Computed values

We ran r2SCAN+rVV10 on C14H30N8O4Pt in P-1, triclinic and found that its avg. Bader charge (Pt) is 0.76 e, its avg. Bader charge (C) is 0.66 e, its avg. Bader charge (O) is -1.24 e, its avg. Bader charge (N) is -1.25 e and its avg. Bader charge (H) is 0.17 e.

We ran r2SCAN+rVV10 on AgBiMgTe3 in P21/m and found that its cell volume per atom is 29.4 Å³ per atom.

We ran SevenNet-l3i5 (machine-learned potential) on NbRuPtAl in I-4m2, tetragonal and found that its arithmetic mean of the Voigt and Reuss shear moduli is 41.97 GPa, its modulus of elasticity (Hill average) is 118.0 GPa, its single-crystal elastic constant C11 is 240.4 GPa, its single-crystal elastic constant C12 is 182.8 GPa, its single-crystal elastic constant C13 is 190.4 GPa and its single-crystal elastic constant C33 is 285.0 GPa.

When PdC6N4H8Cl2 in P-1, triclinic is calculated with r2SCAN+rVV10, the elastic constant C44 is 10.6 GPa, the elastic constant C55 is 4.6 GPa, the elastic constant C66 is 3.7 GPa, the elastic constant C14 is -0.3 GPa, the elastic constant C15 is -2.0 GPa and the elastic constant C16 is 0.0 GPa.

We ran r²SCAN on NdPtSn in Pnma, orthorhombic and found that its average interband ε₂ between 800 and 2500 nm is 25.

When electron carriers in K2Na4Be2O5 in P4_2/mnm, tetragonal is calculated with r2SCAN+SOC, the thermoelectric power (TEP) at 900 K with doping of 1e+18 per cubic centimetre is -535 uV/K, the thermoelectric power (TEP) at 900 K with doping of 1e+19 per cubic centimetre is -338 uV/K and the thermoelectric power (TEP) at 900 K with doping of 1e+20 per cubic centimetre is -157 uV/K.

When TiTcPtAl in F-43m, cubic is calculated with sX-LDA, the computed bandgap is 0.20 eV.

When CaFeIrP2 in I-4m2, tetragonal is calculated with r²SCAN, the computed bandgap is 0.00 eV.

We ran GGA-PBEsol on Cs2Mg2Zn6As3P3 in C2, monoclinic and found that its conduction-band effective mass is 0.21 m_0.

When beta-Ba3Ge4 is calculated with r²SCAN, the m_n* parallel to the (001) plane is 0.48 m_0 and the effective mass of electrons along the crystallographic c axis is 1.1 m_0.

We ran r²SCAN on zircon-type ScVO4 in I41/amd and found that its average linear thermal expansion coefficient at 100 K is 2.3 ppm/K, its average linear thermal expansion coefficient at 200 K is 4.6 ppm/K, its average linear thermal expansion coefficient at 300 K is 5.7 ppm/K, its average linear thermal expansion coefficient at 400 K is 6.3 ppm/K, its average linear thermal expansion coefficient at 500 K is 6.7 ppm/K and its average linear thermal expansion coefficient at 700 K is 7.1 ppm/K. Experimentally, it has a linear thermal expansion coefficient of 12.95 10⁻⁶/K (zircon, along c, 293 to 1473 K, high-temperature XRD).

When Ti3TaN4 in Pm-3m, cubic is calculated with r²SCAN, the ħω_p (intraband, unscreened) is 8.58 eV, the energy of the lowest-lying plasmon is 16.13 eV, the localized surface plasmon resonance quality factor −ε_1/ε_2 at 633 nm is 5.4, the solar absorptance of an opaque sample is 17 %, the T_vis of a 10 nm film is 60 % and the average interband ε₂ between 800 and 2500 nm is 9.8.

When AgBGeSe4 in I-4 is calculated with MACE-MPA-0+D3(BJ) (machine-learned potential), the B_0 is 46 GPa.

When Pt4AlGa in Pmc21 is calculated with HISS+SOC, the computed bandgap is 0.00 eV.

We ran GGA-PBEsol on Mo2Si in P-31m, trigonal ((0001)-plane biaxial strain: +0.75%) and found that its electronic density of states near the Fermi level (within about 0.2 eV) is 0.444 states/eV per atom, its strain energy is 0.653 meV/atom and its mean in-plane stress (negative in compression) is 0.979 GPa.

We ran DD-RSH-CAM with spin-orbit coupling on YSiBO5 in C2/c and found that its computed bandgap is 9.31 eV.

When orthorhombic lead chloride(1 0 0) surface (top layer Cl, then Cl and Pb) is calculated with r2SCAN+rVV10, the filled surface-state position with respect to the VB maximum is 0.11 eV, the unoccupied surface-state position below the conduction band edge is 0.25 eV and the mean in-plane tensile surface stress is 0.7 N/m.

We ran r2SCAN+rVV10 with HSE06 band edges on P3_121 Te (10-10) with a R-3m Sb (0001) overlayer (remark: this method failed a lab check: a barrier's change between two metals on one substrate) and found that its electron barrier height is 0.0728 eV and its hole barrier height is 0.339 eV.

We ran r2SCAN+rVV10 on C6H12Cl2HgN4O3 in P-1, triclinic and found that its shortest N–H bond length is 1.01 angstrom, its shortest C–H bond length is 1.09 angstrom, its shortest C–O bond length is 1.24 angstrom, its shortest C–N bond length is 1.32 angstrom, its shortest H–Cl bond length is 2.32 angstrom and its shortest Hg–Cl bond length is 2.37 angstrom.

We ran r²SCAN on the (10-12) surface of ZrTa2B6 in P6/mmm and found that its E_surf is 2.50 J/m^2.

We ran GGA-PBEsol on IrNiSi4 in P4/mmm, tetragonal and found that its E_form is -0.53 eV/atom.

When HfTiAs2 in R3m, rhombohedral is calculated with r²SCAN, the density of states at the Fermi level with spin-orbit coupling is 0.22 per eV per atom.

When Rb2Ce2PaSe6 in C2/m, monoclinic is calculated with r2SCAN+rVV10, the avg. Bader vol. (Rb) is 29.8 Å3, the avg. Bader vol. (Ce) is 21.6 Å3, the avg. Bader vol. (Pa) is 21.6 Å3 and the avg. Bader vol. (Se) is 40.6 Å3.

We ran r2SCAN+U on CuCoF4 in Cmmm, orthorhombic and found that its E_form is -2.09 eV/atom.

We ran r2SCAN+rVV10 on BiAlSe in P2_1/m, monoclinic (at T = 300 K) and found that its median mean free path Λ of thermal energy carriers is 25 nm, its v_median of heat-carrying phonons is 1.5 km s⁻¹ and its median lifetime of heat-carrying phonons is 22 ps.

We ran HLE17 on SrCaZnP2 in Cmc2_1, orthorhombic and found that its hole effective mass (harmonic mean over directions) is 0.456 m_0.

When SnWO4 in Pnna is calculated with r2SCAN's bands fitted to HSE06's (with spin-orbit coupling), the bandgap of the input band structure (HSE06 with SOC) is 2.05 eV.

We ran r2SCAN+rVV10 on C2H6Br2SSe in P2_1/c, monoclinic and found that its V_zz(Se) is -88.0 ×10²¹ V/m², its EFG asymmetry parameter η at the Se site is 0.15, its V_zz(S) is -17.0 ×10²¹ V/m², its EFG asymmetry parameter η at the S site is 0.04, its magnitude of C_Q(S) is 28.5 MHz and its highest ν_NQR(S) is 14.3 MHz.

When CdHg2Zn3S6 in Pmm2, orthorhombic (at the lattice parameters of CdHg2Zn3Se6) is calculated with PBE0-1/3, the computed bandgap is 2.70 eV.

When SrNiC2 in Amm2, orthorhombic is calculated with r²SCAN (remark: may be too low, without LO-TO splitting), the maximum phonon frequency is 1519 cm⁻¹.

When In3AlAs4 in P3m1, trigonal ((0001)-plane biaxial strain: -0.75%) is calculated with r2SCAN+D3(BJ)-ATM, the strain energy is 1.297 meV/atom and the mean in-plane stress (negative in compression) is -1.049 GPa.

We ran HSE on C36H26N8 in P-1, triclinic and found that its computed bandgap is 2.52 eV.